DFT results

compound & space group & system & theory & remark & result \\
\hline
AgCuLa$_2$ & Pmc2$_1$, no. 26 & - & DFT (r2SCAN) & - & mean Bader basin volume (La) 26.6 Å³; mean Bader basin volume (Cu) 25.1 Å³; mean Bader basin volume (Ag) 28.6 Å³ \\
Sr6CdZr(BO3)6 & R-3 & - & DFT (r2SCAN) & - & mean Bader charge (Sr) 1.65 e; mean Bader charge (Cd) 1.38 e; mean Bader charge (Zr) 2.70 e; mean Bader charge (B) 2.40 e; mean Bader charge (O) -1.58 e \\
GeSiO$_4$ & I4$_1$md, no. 109 & +2% uniaxial strain along [110] & PBE0 & - & calculated band gap 6.0 eV \\
BiSr$_2$I & Imma, no. 74 & - & DFT (PBEsol) & - & energy of formation -1.3 eV per atom \\
Ag2Al2Se3S & C2 & Co on Al's site & r²SCAN with HSE06 band edges & further charges may be stable & zero phonon line (electron capture at charge 0) 1.52 eV; relaxation energy (electron capture at charge 0) 0.15 eV; emission peak if radiative (electron capture at charge 0) 1.38 eV; emission width at 300 K (electron capture at charge 0) 0.21 eV \\
Im-3m Fe(110) on Pnma Pt3Ge2(100) & - & - & r²SCAN+rVV10 & - & work of separation 3.87 J/m²; shortest distance across 2.42 Å; contact potential -0.05 eV \\
ZnMgCu$_4$Ge$_2$O$_8$ & P2/m, no. 10 & temperature: 300 & DFT (r2SCAN) & - & lattice thermal conductivity along c at 300 K by the Boltzmann equation in r2SCAN 20.46 W/(m K) \\
ZnNa$_2$S$_2$ & Ibam, no. 72 & - & DFT (r2SCAN) & - & rms displacement along one axis at 0 K (Na) 0.077 Å; rms displacement along one axis at 0 K (Zn) 0.049 Å; rms displacement along one axis at 0 K (S) 0.058 Å \\
HgZn3S3Se & R3m & - & mBJ & - & mean electron mass 0.22 electron masses \\
TlNaSe$_2$ & P$\bar{6}$m2, no. 187 & - & hybrid DFT (HSE06) & doubtful: it includes the strain energy of another functional's geometry & energy of formation -0.6 eV per atom \\
AuPd$_2$Sr$_8$ & C2/m, no. 12 & - & DFT (r2SCAN) & - & elastic constant (C44) 8.7 GPa; elastic constant (C55) 13.1 GPa; elastic constant (C66) 15.1 GPa; elastic constant (C15) -4.2 GPa; elastic constant (C25) 1.1 GPa; elastic constant (C35) 1.1 GPa \\
LaMg2Rh2 & I4/mmm & - & DFT (r2SCAN) & - & interband ε2 (3 eV) 16; interband ε2 (5 eV) 4.3 \\
YPd2Zn3 & P6/mmm & - & DFT (r2SCAN) & - & width of hyperbolic range 0.00 eV; mean interband ε2 from 800 to 2500 nm 27 \\
SiSSe & C2/m, no. 12 & - & HSE06+D3 & - & calculated band gap 3.4 eV \\
GaGe$_2$ & I4$_1$/amd, no. 141 & - & G0W0 from r²SCAN & - & lifetime of electrons at 2 eV by G0W0 10.7 fs; inelastic mean free path of electrons at 2 eV by G0W0 6.6 nm; inelastic mean free path of electrons at 5 eV by G0W0 2.3 nm; lifetime of holes at 2 eV by G0W0 3.1 fs; inelastic mean free path of holes at 2 eV by G0W0 1.9 nm \\
VMg$_5$O$_6$ & C2/m, no. 12 & - & r²SCAN+U, with HSE06's ε∞ & - & static permittivity 10 \\